Calculated properties

V9Pt (P4/mmm); DFT-PBE; unit cell volume (Z = 1): 136.3 Å³; volume per atom: 13.63 Å³
C4H12Cl2PtS2 (P2_1/c); r2SCAN+D3(BJ); volume of the conventional unit cell: 473.8 Å³; number of atoms in the cell: 42
Ti3TaCN3 (P4/mmm); DFT-HSE06; conventional cell volume (8 atoms): 78.35 Å³
BaRh2Sn (R-3m); r2SCAN+SOC; unit cell volume (hexagonal axes, 12 atoms): 304.0 Å³
ZrTi2Mo (P4/mmm); DFT-PBEsol; unit cell volume: 69.65 Å³; number of formula units Z: 1; volume per atom: 17.41 Å³
Mn3SiC (Cmcm); DFT-r2SCAN; unit cell volume (Z = 4): 218.2 Å³; volume per atom: 10.91 Å³
LiF; DFT-r2SCAN; volume of the conventional unit cell: 62.85 Å³; number of formula units Z: 4
CaAg3Te3 (R-3); r2SCAN+rVV10; cell volume (hexagonal axes, 42 atoms): 1150 Å³
Nd2CuO4 (I4/mmm); SevenNet-0 (machine-learned potential); unit-cell volume (Z = 2): 194.9 Å³
HgSnS2 (R-3m); DFT-HSE06; unit cell volume (hexagonal axes, 24 atoms): 540.8 Å³
Ti3Ru2Rh2Sn4 (R-3m); DFT-r2SCAN; unit cell volume (hexagonal axes): 622.7 Å³; number of formula units Z: 3
HgBeO2 (I2_13); r2SCAN+rVV10; unit cell volume (Z = 12): 630.7 Å³